Calculated properties

ZrSn3SSe7 in P3m1; HSE06+D3(BJ); electron effective mass 0.42 m0
YZn2 in Imma; r2SCAN; Y 4d projected DOS at the Fermi level (states/eV per Y atom) 1.04; Zn 3d projected DOS at the Fermi level (states/eV per Zn atom) 0.011